First-principles data

Within r2SCAN, the (001) surface plane of calcium copper phosphide CaCu2P2 in I4/mmm (outermost layer a half layer of Ca, subsurface P) is found to have a specific surface energy of 0.65 J/m^2.
The (11-20) surface plane of Co-Pd-Ni compound Co6PdNi in P3m1 (slab thickness = 6.3 Å) was studied in HSEsol (remark: doubtful: it includes the strain energy of another functional's geometry), where its specific surface energy equals 1.74 J/m^2.
Within r2SCAN, the (011) surface plane of Hf-Ga-Al compound Hf2GaAl in P21/c is found to have a specific surface energy of 1.95 J/m^2.
The (110) surface of Hf2ZrC3 in I4/mmm (9.3 Å film) was studied in optB88-vdW (remark: doubtful: it includes the strain energy of another functional's geometry), where its specific surface energy equals 2.09 J/m^2.
Within r2SCAN, the (110) surface of CeIrSi in P213 is found to have a specific surface energy of 1.45 J/m^2.
a (01-15)-oriented Bi2AsSe surface in R-3m was studied in r2SCAN+rVV10 (remark: perhaps lowered by a distortion), where its specific surface energy equals 0.34 J/m^2.
Within PBEsol+D3(BJ), a (010)-oriented Ga3AlBAs5 surface in Cm (slab thickness = 5.8 Å) (remark: doubtful: it includes the strain energy of another functional's geometry) is found to have a specific surface energy of 1.07 J/m^2.
a (101)-oriented La3Ni2B2N3 surface in I4/mmm (outermost layer a half layer of N, subsurface La and Ni) was studied in r2SCAN, where its specific surface energy equals 1.59 J/m^2.
a (111)-oriented CuSiF6·4H2O surface in P21/c (outermost layer F, subsurface 2 H) was studied in r2SCAN+rVV10, where its specific surface energy equals 0.33 J/m^2.
The (11-22) surface plane of thorium platinum silicide ThPtSi in P-6m2 was studied in r2SCAN, where its specific surface energy equals 1.42 J/m^2.
The (2-12) surface plane of barium hafnium ruthenium oxide BaHf7RuO16 in P1 was studied in r2SCAN (remark: may be polar), where its specific surface energy equals 1.01 J/m^2.
Within r2SCAN+rVV10, the (010) surface plane of platinum nickel germanide Pt5NiGe3 in Amm2 (slab thickness = 5.8 Å) is found to have a specific surface energy of 1.63 J/m^2.